Hf-Mn-Co-Ga compound Hf4Mn3Co2Ga3 (C2/m) by DFT (r2SCAN) -> mean atomic volume 16 Å^3/atom
vanadium tungsten silicide V2WSi6 (C222) by WC -> mean atomic volume 13 Å^3/atom
Al6Rh2CuCo2Ru (Pmm2) by PET-OMat-S (machine-learned potential) -> mean atomic volume 13 Å^3/atom
Sc6WN8 (R-3m) by DFT (r2SCAN) -> mean atomic volume 12 Å^3/atom
Ba-Ir-Al compound BaIr2Al9 (P6/mmm), NM calculation by DFT (r2SCAN) -> mean atomic volume 19 Å^3/atom
Ba-Pd-Au compound Ba12Pd6Au (Im-3) by DFT (r2SCAN) -> mean atomic volume 39 Å^3/atom
Sr2Pt4BiAs3 (P-4m2) by DFT (r2SCAN) -> mean atomic volume 21 Å^3/atom
Y-Al-Sn compound Y2AlSn2 (Immm) by DFT (r2SCAN) -> mean atomic volume 25 Å^3/atom